First-principles data

Li2RhH6 in Fm-3m | r2SCAN meta-GGA | magnetic moment per formula unit 0.00 μB
NaReCl6 in R-3 | DFT (PBEsol) (remark: another spin order may be lower) | magnetic moment per formula unit 2.0 μB
Ni6ZnSn in P-6m2 | r2SCAN meta-GGA (remark: other calculations of this phase find no net moment) | total magnetic moment 1.68 μB/formula unit
orthorhombic Ba3Bi4O12 in Pmm2, No. 25 | r2SCAN meta-GGA | magnetic moment per formula unit 0.00 μB
tetragonal BeAl2Te4 in I-4, No. 82 | r2SCAN meta-GGA | magnetic moment 0.00 μB/formula unit
monoclinic Sr2Mg2P3 in C2/m, No. 12 | r2SCAN meta-GGA | total magnetic moment per formula unit 0.00 μB
hexagonal LuNi2B in P6222, No. 180 | r2SCAN meta-GGA | net moment 0.00 μB/formula unit
1T-platinum diselenide | r2SCAN+rVV10 | total magnetic moment 0.00 μB/formula unit
Co2Pt6Ni in Fmmm | DFT (PBEsol) | total magnetic moment 6.76 μB per formula unit
Ca2Pd3Ge in R-3m | r2SCAN meta-GGA | magnetic moment 0.00 μB per formula unit
TiVAlN in P-3m1 | r2SCAN meta-GGA | total spin moment 0.00 μB per formula unit
orthorhombic Rb2P3 in Fmmm, No. 69 | r2SCAN+rVV10 | total magnetic moment 0.00 μB per formula unit
Ba3FeSn2O9 in P-3m1 | PBEsol+SOC | magnetic moment 4.01 μB/formula unit
LaZnSn in P63/mmc | r2SCAN meta-GGA | magnetic moment 0.00 μB/formula unit
monoclinic BaMn(AsO4)2 in C2/m, No. 12 | r2SCAN+U | total magnetic moment 0.00 μB per formula unit
Eu3GaSn2Sb in Cmce | PBE+U (remark: another spin order may be lower) | total spin moment 21.80 μB per formula unit
InTeBr in P21/c | optB86b-vdW | net magnetic moment per formula unit 0.00 μB
triclinic Pb8La4V5S22 in P-1, No. 2 | r2SCAN+rVV10 | magnetic moment per formula unit 0.00 μB
SrCr2NiF8 in Cmmm | HISS (remark: another spin order may be lower) | magnetic moment 10.00 μB/formula unit
ScAs in P63/mmc | r2SCAN meta-GGA | net moment 0.00 μB per formula unit
rhombohedral rhodium trifluoride in R-3c, No. 167 | r2SCAN+rVV10 | magnetic moment per formula unit 0.00 μB
triclinic BiOsO4 in P-1, No. 2 | HSE06 hybrid DFT | net moment 0.00 μB/formula unit
hexagonal TiHg2 in P63/mmc, No. 194 | r2SCAN meta-GGA | magnetic moment per formula unit 0.00 μB
BaLu(BO3)(CO3) in P21/m | DFT (PBE) | net moment per formula unit 0.00 μB
orthorhombic FePt2Pd in Pmmm, No. 47 | HSE06 hybrid DFT (remark: another spin order may be lower) | net magnetic moment per formula unit 4.53 μB
orthorhombic Rb2PtTeSe in Imm2, No. 44 | r2SCAN meta-GGA | net moment per formula unit 0.00 μB
hexagonal BaCuAlSi2S7 in P61, No. 169 | r2SCAN meta-GGA | net moment 0.00 μB per formula unit
cubic Ca3Ni4As4 in I-43m, No. 217 | DFT (PBE) | total spin moment 0.00 μB/formula unit
rutile molybdenum dioxide | DFT (PBEsol) | magnetic moment 1.85 μB/formula unit
cubic Gd3In in Pm-3m, No. 221 | DFT (PBE) | total magnetic moment 22.83 μB/formula unit
trigonal HfTiSe3 in P3m1, No. 156 | r2SCAN+rVV10 | magnetic moment per formula unit 0.03 μB
trigonal SrEuGa4H4 in P-3m1, No. 164 | r2SCAN meta-GGA | net moment per formula unit 6.97 μB